First-principles data

At the r2SCAN+rVV10 level, Al2K2Sb2O7 (P-3m1) shows a theoretical density of 3.71 g/cm^3, an energy relative to the most stable decomposition products of -28 meV per atom and an E_coh of 5.05 eV/atom.

According to r²SCAN, PtUGe (P63/mmc) has a theoretical density of 13.62 g/cm^3, an energy relative to the most stable decomposition products of 16 meV per atom, an E_coh of 5.86 eV/atom and a DOS(E_F) of 0.74 per eV per atom.

At the r²SCAN level, Ni3Si (Fm-3m) shows a theoretical density of 8.09 g/cm^3, an energy relative to the most stable decomposition products of 82 meV per atom, an E_coh of 5.01 eV/atom and a DOS(E_F) of 0.63 per eV per atom. Experimentally, Ni3Si (Pm-3m) has a density of 7.91 g/cm³ (X-ray).

At the GGA-PBE level, GdAl2 (P63/mmc) shows a theoretical density of 5.65 g/cm^3, an energy relative to the most stable decomposition products of 17 meV per atom, an E_coh of 4.03 eV/atom and a DOS(E_F) of 0.58 per eV per atom. In experiments on GdAl2 (Fd-3m), the density is 5.689 g/cm³ (X-ray density).

According to GGA-PBE, TaIrBe (Pnma) has a theoretical density of 15.66 g/cm^3, an E_coh of 6.97 eV/atom and a DOS(E_F) of 0.53 per eV per atom.

At the r²SCAN level, SnRu4Mg2Sb (P4/mmm) shows a theoretical density of 9.34 g/cm^3, an energy relative to the most stable decomposition products of 39 meV per atom, an E_coh of 4.48 eV/atom and a DOS(E_F) of 0.85 per eV per atom.

According to r2SCAN+D4, BiPtI (P3m1) has a theoretical density of 10.26 g/cm^3 and a DOS(E_F) of 0.22 per eV per atom.

At the r²SCAN level, AgCsF3 (I4/mcm) shows a theoretical density of 5.53 g/cm^3, an energy relative to the most stable decomposition products of -40 meV per atom and an E_coh of 3.32 eV/atom.